Computed values

LiTlSnS2 in C2/m, monoclinic | r²SCAN+rVV10 | hole effective mass along a direction 20° from [10−1]: 0.15 mₑ | hole effective mass along a direction 7° from [101]: 0.83 mₑ | hole effective mass along the b axis: 1.1 mₑ
Hf3Pt4Bi4 in I-42m, tetragonal | r²SCAN | mean Hf Bader volume: 15.1 Å³ | mean Pt Bader volume: 27.2 Å³ | mean Bi Bader volume: 28.6 Å³
SrFeF4 in I4/mcm | r²SCAN+U | electric field gradient (EFG) V_zz at strontium nuclei: 2.97 ×10²¹ V/m² | η of the EFG at Sr: 0.00 | absolute value of eQV_zz/h at the strontium nucleus: 21.9 MHz | highest Sr NQR frequency: 3.65 MHz | electric field gradient (EFG) V_zz at iron nuclei: -5.37 ×10²¹ V/m² | η of the EFG at Fe: 0.64
Rb2TeS2(110) in Cmc2_1, orthorhombic | r²SCAN+rVV10 | surface energy per unit area: 0.32 J/m2
CsZnUTe3 in Cmcm, orthorhombic | r²SCAN+rVV10 | valence band effective density of states N_v at 300 K: 8.8e+19 cm⁻³ | energy separation to the next valence band of the same spin: 0.00 eV | absolute energy difference between the majority- and minority-spin VBMs: 1.51 eV
Mg2Cd3ZnS6 in P-4m2, tetragonal | r²SCAN | lowest ω_opt(Γ) (< 0 if imaginary): 41.52 cm⁻¹ | lattice thermal conductivity at 300 K, averaged over x, y and z: 9.957 W m-1 K-1 | κ_L perpendicular to c at 300 K: 11.17 W m-1 K-1 | c-axis lattice thermal conductivity at 300 K: 7.524 W m-1 K-1 | mean phonon thermal conductivity κ_ph at 300 K, excluding phonon-isotope scattering: 10.32 W m-1 K-1
BaCa6Mg6 in Immm | anisotropic Eliashberg theory in PBEsol | superconducting critical temperature T_c (anisotropic Migdal–Eliashberg): 0.0 K
Sc6Se5S in C2/m | r²SCAN | elastic modulus c46: 14.6 GPa
Ba6Te3Se2S in C2/m, monoclinic | r²SCAN + spin-orbit coupling | band gap E_g including spin-orbit coupling (r2SCAN): 1.76 eV
SrRu4Sb12 in Im-3 | r²SCAN | average linear CTE at 100 K: 6.4 ppm/K | average linear CTE at 200 K: 8.6 ppm/K | average linear CTE at 300 K: 9.1 ppm/K | average linear CTE at 400 K: 9.4 ppm/K | average linear CTE at 500 K: 9.5 ppm/K | average linear CTE at 700 K: 9.7 ppm/K
K2CaCl6 in C2/m, monoclinic | HSE | calculated E_g: 4.04 eV
wolframite-type gallium tantalate, chromium incorporated on the tantalum sublattice (CrTa), 1 in 8 | GGA-PBEsol | net μ_spin per cell: 1 Bohr magnetons | largest on-site spin moment: 0.834 Bohr magnetons
Cs2Zn3S4 in Ibam | r²SCAN+rVV10 | atomic volume: 25.1 A^3/atom
Sr2Pt3CuSn4 in P-4m2, tetragonal | r²SCAN | calculated E_g: 0.00 eV
Zn2SnSiN4 in Pmn21 | r²SCAN | highest longitudinal-optic (LO) polar mode frequency: 893 cm⁻¹
Sc2CSb in P6_3/mmc, hexagonal, on the lattice of Ti2CSb | HSE | calculated E_g: 0.00 eV